| Formula | Symmetry | Functional | V0 (RPA) [Å³ per atom] |
|---|---|---|---|
| Ba3Sc2O6 | I4/mmm | the RPA on the volume (on r2SCAN's orbitals) | 16.70 |